DFT results

Li2Ti2CoIrSi2 in I-42d, tetragonal, temperature: 900, bands: hse06, carriers: holes, doping: 19
functional: AMSET without the carriers' screening of phonons (r2SCAN's bands fitted to HSE06's, with spin-orbit coupling)
AMSET thermopower at 900 K for 10¹⁹ cm⁻³ hole doping: 645 μV K⁻¹
(S²σ)_max for hole doping (AMSET, T = 900 K): 42.3 μW/(cm K²)
peak thermoelectric power factor (PF) for holes along the most favorable axis calculated with AMSET at 900 K: 50.2 μW/(cm K²)
ratio of the maximum p-type power factor along the best axis to the worst-axis power factor at the same carrier concentration (AMSET, 900 K): 1.9
ZT_max (p-type, T = 900 K, κph assumed): 1.96